Pb₂AlYMg in P3m1; HSE; computed band gap: 0.0 eV
Ta₇LaO₁₉ in Pm; HSE; computed band gap: 3.8 eV
CdMg₂CaO₄ in Cmmm; r²SCAN+D3(BJ)-ATM; computed band gap: 3.0 eV
Sr₈As₅Br in I4̄; G0W0 with spin-orbit coupling; computed band gap: 2.2 eV